Calculated properties

Q: What does r²SCAN give for Ir-193 Mossbauer data on double perovskite IrCuSr2O6?
A: The isomer shift against Ir metal (Ir) is 0.80 mm/s.

Q: What does r²SCAN+rVV10 give for Ir-193 Mossbauer data on PdIrSb6 [C2/m, no. 12]?
A: The isomer shift against Ir metal (Ir) is -0.40 mm/s.

Q: What does r²SCAN give for Ir-193 Mossbauer data on Zn2Ir [P4/mmm, no. 123]?
A: The isomer shift against Ir metal (Ir) is -0.15 mm/s.

Q: What does r²SCAN give for Ir-193 Mossbauer data on IrSc3Y3Te2 [P-62m, no. 189]?
A: The isomer shift against Ir metal (Ir) is 2.39 mm/s.

Task: estimate the r²SCAN result for Ir-193 Mossbauer data on Sn4IrLa2 [Amm2, no. 38].
Answer: isomer shift against Ir metal (Ir) -0.40 mm/s

Task: estimate the r²SCAN result for Ir-193 Mossbauer data on Zn5IrNi6 [Immm, no. 71].
Answer: isomer shift against Ir metal (Ir) 0.49 mm/s

Task: estimate the r²SCAN result for the 193Ir Mössbauer spectrum of RhIrIn2 [P4/mmm].
Answer: isomer shift against Ir metal (Ir) -1.54 mm/s

Q: What does r²SCAN give for Ir-193 Mossbauer data on IrWTi4 [P-3m1, no. 164]?
A: The isomer shift against Ir metal (Ir) is 1.75 mm/s.